Simulation summary

compound, symmetry, theory, "CV (298 K, harmonic, HSE06) [J/(mol K)]"
B20 RuGe, P213, "HSE06, harmonic, at constant volume", 45.6
BiMg2O4, C2/m, "HSE06, harmonic, at constant volume", 138.6